{"formula": "NbAg₃", "sg": "Pm3̄m", "xc": "r2SCAN", "density [g/cm³]": 9.684, "mean distance to the nearest neighbour [Å]": 2.934, "lattice constant a [Å]": 4.149, "mean distance from the Nb site to its 12 nearest neighbours [Å]": 2.934}
{"formula": "BaCuCrSe₃", "sg": "P2₁/m", "xc": "r2SCAN", "nearest neighbours (Cu–Se) [Å]": 2.45, "nearest neighbours (Cr–Se) [Å]": 2.54, "nearest neighbours (Ba–Se) [Å]": 3.27}
{"formula": "CsGeI3", "sg": "R3m", "case": "on the r2SCAN+rVV10 structure", "xc": "DD-RSH-CAM with spin-orbit coupling", "calculated band gap [eV]": 1.21, "experiment": "band gap 1.6 eV"}
{"formula": "C₇H₈MnO₇", "sg": "P3₂21", "xc": "r2SCAN+rVV10", "nearest neighbours (H–O) [Å]": 0.96, "nearest neighbours (H–C) [Å]": 1.09, "nearest neighbours (C–O) [Å]": 1.27, "nearest neighbours (C–C) [Å]": 1.39, "nearest neighbours (Mn–O) [Å]": 2.05}